DFT results

crystal, symmetry, case, method, remark, result
iridium trioxide (IrO3), #167, -, r²SCAN, -, Ir 5d partial density of states at the Fermi level per eV per Ir atom 0.79; O 2p partial density of states at the Fermi level per eV per O atom 0.31
Ti5Ru4Rh, #123, Ru-99 Mossbauer data, r²SCAN, -, site-averaged isomer shift δ_IS (rel. to Ru metal) 0.03 mm/s
vanadium dioxyfluoride (VO2F), #62, -, r2SCAN+rVV10, -, average atomic basin volume of vanadium from Bader analysis 6.7 Å^3; average atomic basin volume of oxygen from Bader analysis 13.1 Å^3; average atomic basin volume of fluorine from Bader analysis 14.0 Å^3
LaSiSb(010) surface, #63, -, r²SCAN, -, surface energy per unit area 0.8 J m-2
K2Ac2IrO7, #167, -, r²SCAN, -, energy above hull (E_hull) 0.0 meV/atom; E_coh per atom 5.31 eV/atom; ρ 7.30 g/cc; E_form (SOC) -2.331 eV/atom
amorphous Al62Mg23Na15 oxide, -, -, r2SCAN with HSE06's shift, a learned potential made the glass, calculated Tauc optical gap 5.096 eV; index of refraction at 633 nm 1.616
LiYPdSi, #216, -, WC, -, electron effective mass m* 0.47 mₑ
CaPdAu4, #216, -, r²SCAN, -, L* 80; CIELAB a* 9; CIELAB yellow-blue coordinate b* 0.00; C* 9